{"formula": "AlPd2La", "sg": "R-3m", "xc": "r²SCAN", "remark": "metallic, and in good metals electrons carry most of the heat", "electronic thermal conductivity from the Wiedemann–Franz law at 300 K [W/mK]": 44, "Pugh's ductility index (B/G)": 2.99, "longitudinal sound velocity [km/s]": 4.16, "shear-wave speed c_s [km/s]": 2.00, "Debye velocity [km/s]": 2.25, "Θ_D [K]": 243, "minimum lattice thermal conductivity [W/mK]": 0.60}
{"formula": "AgCuCa3", "sg": "P2_1/m", "xc": "r²SCAN", "remark": "metallic, and in good metals electrons carry most of the heat", "electronic thermal conductivity from the Wiedemann–Franz law at 300 K [W/mK]": 34, "Pugh's ductility index (B/G)": 2.43, "longitudinal sound velocity [km/s]": 3.77, "shear-wave speed c_s [km/s]": 1.94, "Debye velocity [km/s]": 2.18, "Θ_D [K]": 214, "minimum lattice thermal conductivity [W/mK]": 0.46}
{"formula": "Al4Cu2Rh", "sg": "Cmmm", "xc": "r²SCAN", "remark": "metallic, and in good metals electrons carry most of the heat", "electronic thermal conductivity from the Wiedemann–Franz law at 300 K [W/mK]": 93, "Pugh's ductility index (B/G)": 1.57, "longitudinal sound velocity [km/s]": 6.83, "shear-wave speed c_s [km/s]": 4.01, "Debye velocity [km/s]": 4.44, "Θ_D [K]": 546, "minimum lattice thermal conductivity [W/mK]": 1.4}
{"formula": "Ti4SiN3", "sg": "P63/mmc", "case": "at 300 K", "xc": "r²SCAN", "remark": "metallic, and in good metals electrons carry most of the heat; the lattice part leaves out scattering by electrons, so may be too high", "electronic thermal conductivity from the Wiedemann–Franz law at 300 K [W/mK]": 20, "phonon thermal conductivity [W/mK]": 15, "isotopically pure lattice thermal conductivity [W/mK]": 15, "polycrystalline lattice thermal conductivity (100 nm grain size) [W/mK]": 9.5, "thermal diffusivity of the lattice [mm²/s]": 5.0, "C_V per unit volume [MJ/(m³ K)]": 2.90, "specific-heat-weighted anharmonic phonon linewidth in percent of frequency": 1.2}